First-principles data

formula; symmetry; case; expt.; theory; result
Cs5Mo4AsO16; P-1; -; -; r2SCAN, harmonic, at constant volume; harmonic heat capacity CV at 298 K (r2SCAN) 512 J/(mol K)
Zr6Rh7Al16; Fm-3m; temperature: melting, phases: both; -; ab initio molecular dynamics (r2SCAN, at a learned potential's melting point); "enthalpy of fusion from ab initio molecular dynamics 1003 kJ/mol; (V_liq − V_sol)/V_sol at the melting point from ab initio MD 8.8 %; ρ_liq at the calculated Tm (AIMD) 5.29 g/cm^3; average atomic diffusion coefficient in the melt at the calculated melting point (AIMD) 2.3 10⁻⁵ cm²/s; electronic density of states at the Fermi energy, N(EF), in the molten state at the predicted melting temperature (ab initio MD) 0.55 per eV and atom; AIMD crystal volume at the calculated melting temperature 16.89 Å³ per atom"
HfVCoSi2; I-4m2; -; -; PBEsol+DMFT; linear specific heat coefficient γ 36.850 mJ/(mol K²)
Zr2TiC; P-6m2; -; -; PBEsol+DMFT; linear specific heat coefficient γ 5.880 mJ/(mol K²)
Zr2RhIr; Cmcm; -; -; DFT-r2SCAN; "E_above_hull 0.0 meV atom⁻¹; atomization energy per atom 6.93 eV per atom; total DOS at the Fermi energy 0.37 per eV per atom; Sommerfeld parameter γ from the bare DOS at EF 3.52 mJ/(mol K²); mass density 10.86 g/cm^3; formation enthalpy with spin-orbit coupling -0.939 eV per atom"
LiMnN; Pmn21; -; -; PBEsol+DMFT; linear specific heat coefficient γ 20.091 mJ/(mol K²)
MgSn4Se5; R-3m; -; -; r2SCAN+rVV10; "E_above_hull 68 meV atom⁻¹; atomization energy per atom 3.53 eV per atom; total DOS at the Fermi energy 0.019 per eV per atom; Sommerfeld parameter γ from the bare DOS at EF 0.4 mJ/(mol K²); mass density 5.78 g/cm^3; formation enthalpy with spin-orbit coupling -0.600 eV per atom"
Ba5PN5; C2/m; -; -; DFT-r2SCAN; "vibrational entropy at 50 K 45 J/(mol K); vibrational entropy at 100 K 120 J/(mol K); vibrational entropy at 200 K 238 J/(mol K); vibrational entropy at 298 K 322 J/(mol K); vibrational entropy at 600 K 494 J/(mol K); vibrational entropy at 1000 K 629 J/(mol K)"
SrTl; Pm-3m; -; -; DFT-r2SCAN; "E_above_hull 0.0 meV atom⁻¹; atomization energy per atom 2.46 eV per atom; total DOS at the Fermi energy 0.52 per eV per atom; Sommerfeld parameter γ from the bare DOS at EF 2.46 mJ/(mol K²); mass density 7.22 g/cm^3; formation enthalpy with spin-orbit coupling -0.574 eV per atom"
HfMoS3Te; P3m1; -; -; PBEsol+DMFT; linear specific heat coefficient γ 4.956 mJ/(mol K²)
V2MoS8; Cmm2; -; -; PBEsol+DMFT; linear specific heat coefficient γ 12.39 mJ/(mol K²)
La4SbP2Se; P2/m; -; -; r2SCAN+rVV10; "E_above_hull 21 meV atom⁻¹; atomization energy per atom 5.58 eV per atom; total DOS at the Fermi energy 0.28 per eV per atom; Sommerfeld parameter γ from the bare DOS at EF 5.36 mJ/(mol K²); mass density 5.76 g/cm^3; formation enthalpy with spin-orbit coupling -1.891 eV per atom"
Ca8Ga2Al; Immm; -; -; DFT-r2SCAN; "E_above_hull 74 meV atom⁻¹; atomization energy per atom 2.58 eV per atom; total DOS at the Fermi energy 0.31 per eV per atom; Sommerfeld parameter γ from the bare DOS at EF 7.9 mJ/(mol K²); mass density 2.41 g/cm^3"
PdSe2; Pa-3; -; PdSe2 (distorted pyrite-type orthorhombic, Pbca): density 6.77 g/cm³; DFT-r2SCAN; "E_above_hull 43 meV atom⁻¹; atomization energy per atom 3.33 eV per atom; total DOS at the Fermi energy 0.60 per eV per atom; Sommerfeld parameter γ from the bare DOS at EF 4.23 mJ/(mol K²); mass density 7.24 g/cm^3"
SnSbAs; P3m1; -; -; r2SCAN+rVV10; "E_above_hull 120 meV atom⁻¹; atomization energy per atom 3.05 eV per atom; total DOS at the Fermi energy 0.53 per eV per atom; Sommerfeld parameter γ from the bare DOS at EF 3.75 mJ/(mol K²); mass density 6.89 g/cm^3; formation enthalpy with spin-orbit coupling 0.058 eV per atom"
YCo2Ge2; I4/mmm; -; -; DFT-r2SCAN; "E_above_hull 0.0 meV atom⁻¹; atomization energy per atom 4.82 eV per atom; total DOS at the Fermi energy 0.48 per eV per atom; Sommerfeld parameter γ from the bare DOS at EF 5.70 mJ/(mol K²); mass density 7.40 g/cm^3"
Eu(OH)Br; C2/m; -; -; DFT-r2SCAN; "vibrational entropy at 50 K 21.6 J/(mol K); vibrational entropy at 100 K 50.4 J/(mol K); vibrational entropy at 200 K 92.8 J/(mol K); vibrational entropy at 298 K 122.8 J/(mol K); vibrational entropy at 600 K 181.6 J/(mol K); vibrational entropy at 1000 K 227.2 J/(mol K)"
Rh5InGa4; P4/mmm; -; -; DFT-r2SCAN; "E_above_hull 0.0 meV atom⁻¹; atomization energy per atom 4.79 eV per atom; total DOS at the Fermi energy 0.26 per eV per atom; Sommerfeld parameter γ from the bare DOS at EF 6.2 mJ/(mol K²); mass density 10.67 g/cm^3"
Fe3Cu; Pmm2; -; -; PBEsol+DMFT; linear specific heat coefficient γ 82.20 mJ/(mol K²)
Sc3Mg2In; P-3m1; -; -; DFT-r2SCAN; "E_above_hull 6 meV atom⁻¹; atomization energy per atom 3.24 eV per atom; total DOS at the Fermi energy 0.78 per eV per atom; Sommerfeld parameter γ from the bare DOS at EF 11.04 mJ/(mol K²); mass density 3.64 g/cm^3"
Ba2HfAs3; Cmcm; -; -; r2SCAN+rVV10; "E_above_hull 8 meV atom⁻¹; atomization energy per atom 4.67 eV per atom; total DOS at the Fermi energy 0.17 per eV per atom; Sommerfeld parameter γ from the bare DOS at EF 2.34 mJ/(mol K²); mass density 6.26 g/cm^3; formation enthalpy with spin-orbit coupling -1.287 eV per atom"
ZrInSn; Cmcm; -; -; r2SCAN, quasi-harmonic to first order, at constant pressure, with the electrons' part, if any; r2SCAN-calculated heat capacity Cp at room temperature 75.0 J/(mol K)
RhPt6Ge; Fmmm; -; -; DFT-r2SCAN; "E_above_hull 92 meV atom⁻¹; atomization energy per atom 5.52 eV per atom; total DOS at the Fermi energy 1.05 per eV per atom; Sommerfeld parameter γ from the bare DOS at EF 19.76 mJ/(mol K²); mass density 18.5 g/cm^3; formation enthalpy with spin-orbit coupling -0.081 eV per atom"
VMoPd; P4/nmm; -; -; DFT-r2SCAN; "E_above_hull 69 meV atom⁻¹; atomization energy per atom 4.95 eV per atom; total DOS at the Fermi energy 0.81 per eV per atom; Sommerfeld parameter γ from the bare DOS at EF 5.76 mJ/(mol K²); mass density 9.59 g/cm^3"